According to PBEsol, HfTi3N2 in Imma has a lowest optical phonon at the zone centre (negative if imaginary) of 57.32 cm⁻¹.